First-principles data

Compound  Theory  Threshold voltage [V]  Log10 of the gate leakage [A/cm²]  Effective work function [eV]
WC on 2.3 nm HfO2 and 0.5 nm SiO2, oxygen plane with 3 N  VASP (PBE)  0.184  -4.43  4.39